Calculated properties

Compound, Space group, Theory, "Cell volume (hexagonal axes, Z = 3) [Å³]", Volume per atom [Å³]
Cd17Sr2, #166, r2SCAN meta-GGA, 1336, 23.44